Simulation summary

Crystal  Symmetry  Method  Theoretical electronic band gap [eV]
nickel aluminum germanide (NiAlGe2)  Cmmm, orthorhombic  DFT (r2SCAN)  0.00